## monoclinic Pb2CdO2Br2 (C2/m, No. 12)
r2SCAN+rVV10 shifted to the HSE06 gap results
E_onset (direct absorption, α = 1/μm): 3.36 eV
calculated absorption onset energy minus bandgap: 0.27 eV
E_onset (direct absorption, α = 10/μm): 4.25 eV
coefficient of direct absorption for 589 nm light: 0.00 per μm
limiting efficiency of a 0.5-micrometre-thick solar cell based on the direct absorption spectrum: 1.5 %

## monoclinic Hg2CdTe3 (Cc, No. 9), holes in the valence band
HSE06 + spin-orbit coupling results
Seebeck coefficient (1e+18 cm⁻³ doping, 900 K): -80 μV/K
Seebeck coefficient (1e+19 cm⁻³ doping, 900 K): 185 μV/K
Seebeck coefficient (1e+20 cm⁻³ doping, 900 K): 200 μV/K
Seebeck coefficient (1e+21 cm⁻³ doping, 900 K): 73 μV/K

## rhombohedral ordered Ba0.5Sr0.5Se0.5S0.5 (R3m, No. 160)
r2SCAN+rVV10 results
5p orbital population per Ba atom (occupied states): 6.0
centre of gravity of the occupied Ba 5p states with respect to the top of the valence band: -11.81 eV
4p orbital population per Se atom (occupied states): 5.5
centre of gravity of the occupied Se 4p states with respect to the top of the valence band: -0.86 eV
3p orbital population per S atom (occupied states): 5.5
centre of gravity of the occupied S 3p states with respect to the top of the valence band: -1.15 eV

## orthorhombic BaYCuTeS2 (Cmcm, No. 63)
r2SCAN+rVV10 results
Vzz(Ba): 4.16 ×10²¹ V/m²
quadrupole asymmetry parameter for barium: 0.50
magnitude of the Ba quadrupole coupling constant: 23.7 MHz
highest NQR transition frequency for Ba: 12.3 MHz
Vzz(Y): -3.14 ×10²¹ V/m²
quadrupole asymmetry parameter for yttrium: 0.82

## hexagonal Ti2RhPtIn2 (P-6m2, No. 187)
GGA-PBEsol results
minimum optical phonon frequency ω_min at the Γ point (imaginary modes negative): 33.48 cm-1

## ZnCo(TeO3)Br2 (Pccn)
r2SCAN+U+rVV10 results
ΔE_hull: 0.0 meV per atom
density: 4.77 g/cm3
E_form (SOC): -1.157 eV atom⁻¹

## orthorhombic Sc2Ga3Sn3 (Pmmm, No. 47)
r²SCAN results
B0: 72 GPa

## tetragonal RaPbCl4 (P4/mmm, No. 123)
r2SCAN+rVV10 results
splitting of the top two valence bands: 0.42 eV